Compound & Symmetry & Case & Theory & Average bond length from Cd to its 4 closest atoms [Å] \\
\hline
CdNiSn2N4 & P2221 & 2 + 2 superlattice & r2SCAN & 2.244 \\